Simulation summary

1. B2Co5FeZn2 [#127], 57Fe Mössbauer parameters: r²SCAN δ_IS (Fe, rel. to α-Fe) -0.22 mm/s, Fe quadrupole splitting -0.48 mm/s, principal EFG component V_zz at the Fe site -2.52 ×10²¹ V/m², electric field gradient asymmetry η at the iron nucleus 0.92, integrated spin magnetisation in the sphere centred on the iron site 3.02 μB